Crystal & Symmetry & Case & Functional & Mean lattice thermal conductivity at 300 K by the Boltzmann equation in a learned potential [W/(m K)] & Lattice thermal conductivity in its best direction at 300 K by the Boltzmann equation in a learned potential [W/(m K)] & Lattice thermal conductivity in its worst direction at 300 K by the Boltzmann equation in a learned potential [W/(m K)] & Ratio of the best direction's lattice thermal conductivity to the worst's at 300 K by the Boltzmann equation in a learned potential & Mean lattice thermal conductivity with one isotope of each element at 300 K by the Boltzmann equation in a learned potential [W/(m K)] & Mean width of the phonons, as a share of their frequency, at 300 K by the Boltzmann equation in a learned potential [%] \\
\hline
Ba6Mn5O15 & R32 & temperature: 300 & Boltzmann equation in PET-OMat, on a structure that the potential relaxed and DFT didn't & 1.21 & 1.89 & 0.88 & 2.15 & 1.21 & 6.70 \\
Sr$_{2}$AuAs & Fm$\bar{3}$m & temperature: 300 & Boltzmann equation in PET-MAD, on a structure that the potential relaxed and DFT didn't & 1.13 & 1.13 & 1.13 & 1.00 & 1.13 & 5.69 \\
ZnBe$_{3}$Te$_{4}$ & P$\bar{4}$3m & temperature: 300 & Boltzmann equation in PET-MAD, on a structure that the potential relaxed and DFT didn't & 26.73 & 26.73 & 26.73 & 1.00 & 29.66 & 0.52 \\